- Fd-3m LiZn(111) on Pbca HfO2(010): r²SCAN+rVV10 with HSE06 band edges (remark: this method failed a lab check: a barrier's change between two metals on one substrate) Schottky barrier height for electrons 0.97 eV, Schottky barrier height for holes 5.04 eV
- InSe(0001) [R3m]/Mg3Sb2(01-11) [P-3m1] interface, coincidence cell 4: r²SCAN+rVV10 with HSE06 band edges valence band step from Mg3Sb2 to InSe -0.394 eV, conduction band step from Mg3Sb2 to InSe 0.212 eV
- Ge1 Ni3, thin film exposing the (100) face, about 9 Å thick, with Pd for the outermost Ni: HSE06 calculated electronic band gap 0.00 eV
- Ca4 N4 U1 (space group C2/m, No. 12): r2SCAN net magnetic moment μ 0.00 μB/atom
- Ga1 Li1 N2 Sr1 (space group C2/m, No. 12), at 300 K: r2SCAN a-axis lattice thermal conductivity of a single 100 nm grain 2.2 W/(m K), κ_L along b in a single 100 nm grain 1.9 W/(m K), κ_L ∥ c (within one 100 nm grain) 2.0 W/(m K)
- ordered Hf0.6Zr0.4C (space group I4/mmm, No. 139), (110)-oriented surface, 6.9 Å film: HSE06 electron work function 3.81 eV
- As2Te3(100) [C2/m]/ZnS(110) [F-43m] interface, coincidence cell 2: r²SCAN+rVV10 with HSE06 band edges valence band step from ZnS to As2Te3 1.27 eV, conduction band step from ZnS to As2Te3 -1.47 eV
- Mn3 Ru1 (space group Immm, No. 71): r2SCAN net magnetic moment μ 0.00 μB/atom
- Hf1 K2 O6 Os1 (space group Fm-3m, No. 225): HSE06 calculated electronic band gap 0.17 eV
- Cd1 Hg1 O1 Se1 (space group Pca21, No. 29), conduction electrons: r²SCAN + spin-orbit coupling (remark: The undoped crystal's own electrons and holes change the coefficient by 10 μV/K or more up to 10¹⁸ per cm³ at 300 K, up to 10¹⁹ at 600 K and up to 10¹⁹ at 900 K, and the second set's often at heavier doping and lower temperature too. Those values hang on the overlap, and on giving electrons and holes the same relaxation time. r2SCAN can close a real gap. HSE06 gives these bands a gap of 0.16 eV) (S²σ/τ)_max at T = 300 K 0.63 ×10¹⁰ W/(m K² s), (S²σ/τ)_max at T = 600 K 2.2 ×10¹⁰ W/(m K² s), (S²σ/τ)_max at T = 900 K 4.5 ×10¹⁰ W/(m K² s)
- CaAl4S7 (space group Pmn21), Tb on Ca's site: r²SCAN with HSE06 band edges (remark: 4f levels left out) donor level (+/0) above E_v 3.55 eV, donor level (+/0) below E_c 0.97 eV, acceptor level (0/-) above E_v 3.94 eV, acceptor level (0/-) below E_c 0.58 eV
- Pt1 Rh1 V2 (space group Cmmm, No. 65): r2SCAN average volume per atom 13.8 Å³/atom
- Bi3 Sc1 Sr3 (space group C2/m, No. 12): r²SCAN+rVV10 incompressibility 31 GPa
- Rh1 Ta5 (space group P4/mmm, No. 123): r2SCAN incompressibility 221 GPa
- Al1 Cr6 P1 (space group Pm-3, No. 200), point defect Cl_P, 1 in 4: MS-PBEl substitution energy 5.52 eV
- layered LiRhO2 (space group R-3m), neutral Rh vacancy, 28-atom cell: Hartree-Fock M_tot per cell 3 Bohr magnetons
- GeAsSe(001) [Pnna]/Bi12GeO20(100) [I23]: r²SCAN+rVV10 interface separation energy 0.354 J m-2, shortest interfacial contact distance 2.76 Å, interface dipole Δ 0.250 eV
- As3 Sn1 Te4 Y8 (space group R-3m, No. 166): r²SCAN+rVV10 band center ε_4s − E_F of occupied As states -11.35 eV, number of electrons in occupied 4p states per As atom 4.0, band center ε_4p − E_F of occupied As states -3.28 eV, number of electrons in occupied 5s states per Te atom 1.6, band center ε_5s − E_F of occupied Te states -12.51 eV, number of electrons in occupied 5p states per Te atom 4.6
- C2H2Cl4 (space group P21/c, No. 14), at 1.5 GPa: MS1 calculated electronic band gap 5.78 eV
- wurtzite indium antimonide (space group P63mc, No. 186), point defect Zr_In, in the growth that favours it most: r²SCAN+rVV10 with HSE06 band edges defect formation energy E^f for a mid-gap Fermi level 1.79 eV
- La3NbO7 (space group Pnma), +2.4% biaxial strain in the (100) plane: PBEsol ε_s 33.6
- Nb2O3 (space group R-3c): r2SCAN unsigned degree of spin polarisation at E_F 35 %, energy gain of the FM state over the most stable alternative spin configuration 18 meV per magnetic atom
- Ag2 Cl8 K3 Ni1 (space group P-3m1, No. 164): HSE06 calculated band gap in one spin channel 3.41 eV
- FeRh3 (space group P63/mmc): r2SCAN average partial charge on iron by Bader partitioning 0.77 e, average partial charge on rhodium by Bader partitioning -0.26 e